Simulation summary

We ran r2SCAN+rVV10 on Bi2Hg3S2Cl8 (C2/m) (at 300 K) and found that its median phonon mean free path for heat conduction is 14 nm, its median group speed of heat-conducting phonon modes is 1.3 km s⁻¹ and its median relaxation time of heat-carrying phonons is 10 ps.